[derived from the RPA on a second structure type (on r2SCAN's orbitals)] PdMgTe in F-43m: absolute value of ΔE_RPA relative to the ZrBeSi structure type = 288 meV/atom